Simulation summary

[r2SCAN+rVV10] Tl2GeSe3 (space group No. 2): 6s orbital population per Tl atom (occupied states) = 1.9, normalized first moment of the occupied Tl 6s projected density of states about the VBM = -4.47 eV, 6p orbital population per Tl atom (occupied states) = 1.0, 4s orbital population per Ge atom (occupied states) = 1.3, normalized first moment of the occupied Ge 4s projected density of states about the VBM = -9.56 eV, 4p orbital population per Ge atom (occupied states) = 2.3
[r2SCAN+rVV10] C12H4N2S2 (space group No. 2): 2p orbital population per C atom (occupied states) = 2.6, normalized first moment of the occupied C 2p projected density of states about the VBM = -5.70 eV, 1s orbital population per H atom (occupied states) = 0.7, normalized first moment of the occupied H 1s projected density of states about the VBM = -7.10 eV, 2p orbital population per N atom (occupied states) = 3.5, normalized first moment of the occupied N 2p projected density of states about the VBM = -4.61 eV
[r2SCAN] LaCo2Sb2 (space group P4/nmm): 5s orbital population per Sb atom (occupied states) = 1.5, occupied Sb 5s band centre relative to E_F = -10.00 eV, 5p orbital population per Sb atom (occupied states) = 3.5, occupied Sb 5p band centre relative to E_F = -3.66 eV
[r2SCAN] Ti4AuSi4 (space group C2/m): 3d orbital population per Ti atom (occupied states) = 3.1, occupied Ti 3d band centre relative to E_F = -1.79 eV, 5d orbital population per Au atom (occupied states) = 9.5, occupied Au 5d band centre relative to E_F = -6.25 eV, 3p orbital population per Si atom (occupied states) = 3.1, occupied Si 3p band centre relative to E_F = -4.02 eV
[r2SCAN+rVV10] thallium gallium chloride (Tl5GaCl6) (space group No. 12): 3p orbital population per Cl atom (occupied states) = 5.4, normalized first moment of the occupied Cl 3p projected density of states about the VBM = -2.56 eV
[r2SCAN] pyrochlore Gd2Hf2O7: 5d orbital population per Gd atom (occupied states) = 1.1, normalized first moment of the occupied Gd 5d projected density of states about the VBM = -2.67 eV, 4f orbital population per Gd atom (occupied states) = 7.1, normalized first moment of the occupied Gd 4f projected density of states about the VBM = -2.68 eV, 5d orbital population per Hf atom (occupied states) = 1.7, normalized first moment of the occupied Hf 5d projected density of states about the VBM = -3.14 eV
[r2SCAN] Ca2CuAu3Zn4 (space group P-4m2): 3d orbital population per Cu atom (occupied states) = 9.8, occupied Cu 3d band centre relative to E_F = -2.83 eV, 5d orbital population per Au atom (occupied states) = 9.8, occupied Au 5d band centre relative to E_F = -5.04 eV, 3d orbital population per Zn atom (occupied states) = 10, occupied Zn 3d band centre relative to E_F = -7.56 eV
[r2SCAN] Ti8Bi intermetallic (space group No. 139): 3d orbital population per Ti atom (occupied states) = 2.9, occupied Ti 3d band centre relative to E_F = -1.15 eV, 6s orbital population per Bi atom (occupied states) = 1.7, occupied Bi 6s band centre relative to E_F = -11.97 eV, 6p orbital population per Bi atom (occupied states) = 3.9, occupied Bi 6p band centre relative to E_F = -3.76 eV
[r2SCAN] Ba2Mg3Ga2 intermetallic (space group No. 12): 5p orbital population per Ba atom (occupied states) = 6.0, occupied Ba 5p band centre relative to E_F = -14.03 eV, 4s orbital population per Ga atom (occupied states) = 1.7, occupied Ga 4s band centre relative to E_F = -5.91 eV, 4p orbital population per Ga atom (occupied states) = 3.4, occupied Ga 4p band centre relative to E_F = -1.65 eV
[r2SCAN] ytterbium nickel boride (Yb3Ni7B2) (space group No. 194): 2p orbital population per B atom (occupied states) = 2.6, occupied B 2p band centre relative to E_F = -4.36 eV
[r2SCAN+rVV10] cesium zinc tin selenide (Cs2ZnSn3Se8) (space group No. 19): 5p orbital population per Sn atom (occupied states) = 2.1, 4p orbital population per Se atom (occupied states) = 4.7, normalized first moment of the occupied Se 4p projected density of states about the VBM = -1.75 eV
[r2SCAN] EuAsO2Cl (space group No. 11): 4p orbital population per As atom (occupied states) = 1.7, normalized first moment of the occupied As 4p projected density of states about the VBM = -6.94 eV, 2p orbital population per O atom (occupied states) = 4.6, normalized first moment of the occupied O 2p projected density of states about the VBM = -6.29 eV, 3p orbital population per Cl atom (occupied states) = 5.4, normalized first moment of the occupied Cl 3p projected density of states about the VBM = -5.40 eV
[r2SCAN] Zr3Co8Ni (space group R3m): 4d orbital population per Zr atom (occupied states) = 3.2, occupied Zr 4d band centre relative to E_F = -2.71 eV, 3d orbital population per Co atom (occupied states) = 7.8, occupied Co 3d band centre relative to E_F = -2.66 eV, 3d orbital population per Ni atom (occupied states) = 8.8, occupied Ni 3d band centre relative to E_F = -1.74 eV
[r2SCAN+rVV10] potassium vanadium telluride (KV5Te8) (space group No. 12): 3p orbital population per K atom (occupied states) = 6.0, occupied K 3p band centre relative to E_F = -14.96 eV, 3d orbital population per V atom (occupied states) = 3.8, occupied V 3d band centre relative to E_F = -1.73 eV, 5s orbital population per Te atom (occupied states) = 1.8, occupied Te 5s band centre relative to E_F = -11.35 eV
[r2SCAN] hafnium nickel silicide (HfNi9Si2) (space group No. 123): 5d orbital population per Hf atom (occupied states) = 3.3, occupied Hf 5d band centre relative to E_F = -3.35 eV, 3d orbital population per Ni atom (occupied states) = 8.9, occupied Ni 3d band centre relative to E_F = -2.12 eV, 3p orbital population per Si atom (occupied states) = 3.0, occupied Si 3p band centre relative to E_F = -5.08 eV
[r2SCAN] Pt9Sn2Bi intermetallic (space group No. 123): 6s orbital population per Bi atom (occupied states) = 1.8, occupied Bi 6s band centre relative to E_F = -11.71 eV, 6p orbital population per Bi atom (occupied states) = 2.9, occupied Bi 6p band centre relative to E_F = -5.75 eV
[r2SCAN] calcium bismuth oxide (Ca2Bi2O7) (space group No. 74): 6s orbital population per Bi atom (occupied states) = 1.0, normalized first moment of the occupied Bi 6s projected density of states about the VBM = -8.54 eV, 6p orbital population per Bi atom (occupied states) = 1.1, normalized first moment of the occupied Bi 6p projected density of states about the VBM = -3.75 eV, 2p orbital population per O atom (occupied states) = 5.1, normalized first moment of the occupied O 2p projected density of states about the VBM = -1.72 eV
[r2SCAN+U+rVV10] Fe2SnI8 (space group C2/m): 3d orbital population per Fe atom (occupied states) = 6.1, normalized first moment of the occupied Fe 3d projected density of states about the VBM = -5.74 eV, 5s orbital population per Sn atom (occupied states) = 1.9, normalized first moment of the occupied Sn 5s projected density of states about the VBM = -5.39 eV, 5p orbital population per Sn atom (occupied states) = 1.7, 5p orbital population per I atom (occupied states) = 5.3
[r2SCAN] VMo2Cr intermetallic (space group No. 216): 3d orbital population per V atom (occupied states) = 3.8, occupied V 3d band centre relative to E_F = -1.63 eV, 4d orbital population per Mo atom (occupied states) = 5.3, occupied Mo 4d band centre relative to E_F = -2.47 eV, 3d orbital population per Cr atom (occupied states) = 5.1, occupied Cr 3d band centre relative to E_F = -1.79 eV
[r2SCAN] Ti2RhIr5 intermetallic (space group No. 55): 3d orbital population per Ti atom (occupied states) = 2.8, occupied Ti 3d band centre relative to E_F = -2.55 eV, 4d orbital population per Rh atom (occupied states) = 8.2, occupied Rh 4d band centre relative to E_F = -2.93 eV, 5d orbital population per Ir atom (occupied states) = 7.9, occupied Ir 5d band centre relative to E_F = -3.28 eV
[r2SCAN+rVV10] C28H32CdO9 (space group C2): 4d orbital population per Cd atom (occupied states) = 10, normalized first moment of the occupied Cd 4d projected density of states about the VBM = -7.59 eV, 1s orbital population per H atom (occupied states) = 0.6, normalized first moment of the occupied H 1s projected density of states about the VBM = -6.00 eV, 2p orbital population per C atom (occupied states) = 2.8, normalized first moment of the occupied C 2p projected density of states about the VBM = -5.07 eV
[r2SCAN+rVV10] sodium thallium bismuth selenide (Na2TlBiSe4) (space group No. 10): 6s orbital population per Tl atom (occupied states) = 1.2, normalized first moment of the occupied Tl 6s projected density of states about the VBM = -5.94 eV, 6p orbital population per Tl atom (occupied states) = 1.5, 6s orbital population per Bi atom (occupied states) = 2.0, normalized first moment of the occupied Bi 6s projected density of states about the VBM = -9.79 eV, 6p orbital population per Bi atom (occupied states) = 2.2
[r2SCAN] Sr3CaSn12 intermetallic (space group No. 123): 5s orbital population per Sn atom (occupied states) = 1.7, occupied Sn 5s band centre relative to E_F = -6.86 eV, 5p orbital population per Sn atom (occupied states) = 2.7, occupied Sn 5p band centre relative to E_F = -2.60 eV
[r2SCAN] lanthanum scandium silicide (La2Sc3Si4) (space group No. 62): 3p orbital population per Si atom (occupied states) = 3.1, occupied Si 3p band centre relative to E_F = -2.36 eV
[r2SCAN] Zr5Ni4Al intermetallic (space group No. 83): 4d orbital population per Zr atom (occupied states) = 3.1, occupied Zr 4d band centre relative to E_F = -2.15 eV, 3d orbital population per Ni atom (occupied states) = 8.8, occupied Ni 3d band centre relative to E_F = -2.36 eV, 3p orbital population per Al atom (occupied states) = 2.4, occupied Al 3p band centre relative to E_F = -2.70 eV
[r2SCAN+rVV10] C28H24Cu2N6O12 (space group No. 2): 2p orbital population per C atom (occupied states) = 2.7, normalized first moment of the occupied C 2p projected density of states about the VBM = -5.25 eV, 2p orbital population per O atom (occupied states) = 4.7, normalized first moment of the occupied O 2p projected density of states about the VBM = -3.67 eV
[r2SCAN] SrMgIn4 intermetallic (space group No. 71): 5s orbital population per In atom (occupied states) = 1.2, occupied In 5s band centre relative to E_F = -5.71 eV, 5p orbital population per In atom (occupied states) = 2.5, occupied In 5p band centre relative to E_F = -2.65 eV
[r2SCAN] YBi2IrO8 (space group Cmmm): 4d orbital population per Y atom (occupied states) = 1.1, occupied Y 4d band centre relative to E_F = -3.84 eV, 6s orbital population per Bi atom (occupied states) = 1.5, occupied Bi 6s band centre relative to E_F = -8.95 eV, 6p orbital population per Bi atom (occupied states) = 1.2, occupied Bi 6p band centre relative to E_F = -4.96 eV
[r2SCAN+rVV10] C14H14Cl2N4O4 (space group No. 14): 2p orbital population per C atom (occupied states) = 2.5, normalized first moment of the occupied C 2p projected density of states about the VBM = -5.61 eV, 1s orbital population per H atom (occupied states) = 0.6, normalized first moment of the occupied H 1s projected density of states about the VBM = -6.87 eV, 2p orbital population per O atom (occupied states) = 4.6, normalized first moment of the occupied O 2p projected density of states about the VBM = -4.30 eV
[r2SCAN+U] cesium plutonium fluoride (Cs2PuF6) (space group No. 164): 5p orbital population per Cs atom (occupied states) = 5.9, normalized first moment of the occupied Cs 5p projected density of states about the VBM = -6.12 eV, 6d orbital population per Pu atom (occupied states) = 1.2, normalized first moment of the occupied Pu 6d projected density of states about the VBM = -3.79 eV, 5f orbital population per Pu atom (occupied states) = 4.7, normalized first moment of the occupied Pu 5f projected density of states about the VBM = -1.16 eV
[r2SCAN] SrIr2Ga9 (space group P6/mmm): 5d orbital population per Ir atom (occupied states) = 8.0, occupied Ir 5d band centre relative to E_F = -3.99 eV, 4s orbital population per Ga atom (occupied states) = 1.1, occupied Ga 4s band centre relative to E_F = -6.86 eV, 4p orbital population per Ga atom (occupied states) = 2.1, occupied Ga 4p band centre relative to E_F = -4.08 eV
[r2SCAN+rVV10] Mg3Ga2Br8 (space group C2/m): 4s orbital population per Ga atom (occupied states) = 2.0, normalized first moment of the occupied Ga 4s projected density of states about the VBM = -2.87 eV, 4p orbital population per Ga atom (occupied states) = 0.9, 4p orbital population per Br atom (occupied states) = 5.6, normalized first moment of the occupied Br 4p projected density of states about the VBM = -2.37 eV